Computed values

| formula | symmetry | system | method | result |
|---|---|---|---|---|
| Co5NiPt4 | No. 47 | - | r2SCAN | volume 12.9 Å^3/atom |
| DyCuIn | No. 189 | - | r2SCAN | elastic stiffness constant C11 144 GPa; elastic stiffness constant C12 40.8 GPa; elastic stiffness constant C13 73.7 GPa; elastic stiffness constant C33 102 GPa; elastic stiffness constant C44 68.0 GPa |
| PbInCrF6 | No. 163 | - | HSE06 | calculated minimum vertical gap between the valence and conduction bands 3.13 eV; calculated band gap in the presence of spin-orbit coupling 2.80 eV |
| RbKHgF6 | P3m1 | - | r2SCAN | Vzz at the Rb nucleus -1.39 ×10²¹ V/m²; Rb-site field-gradient asymmetry parameter 0.02; Rb quadrupolar coupling magnitude 4.49 MHz; highest NQR transition frequency for Rb 2.25 MHz; Vzz at the K nucleus -0.76 ×10²¹ V/m²; K-site field-gradient asymmetry parameter 0.01 |
| RhPdSi | No. 216 | - | r2SCAN | intraband plasma frequency 6.41 eV; root-mean-square Fermi velocity 7.63 ×10⁵ m/s; figure of merit ρ0λ 10.1 ×10⁻¹⁶ Ω m² |
| KBa3Ta4O12 | No. 229 | - | r2SCAN | theoretical density 8.43 g/cm3; decomposition energy (negative if stable) 14 meV atom⁻¹; energy of cohesion 6.76 eV atom⁻¹; total density of states (TDOS) at EF 0.20 per eV per atom |
| BeZnTe2 | No. 156 | - | optPBE-vdW | wavenumber of the lowest-lying optical phonon at the Brillouin zone centre (negative if imaginary) 50.75 cm-1 |
| Y2ScAlO6 | R-3 | on the lattice of La2ScAlO6 | HSE06+BSE | binding energy of the lowest zero-momentum exciton 0.761 eV; E_opt (first bright exciton) 5.306 eV; real part of the complex refractive index at 589 nm with excitonic effects 2.063 |